Computed values

I4OTa4Te9 [C2/c] / HSE / theoretical band gap 1.09 eV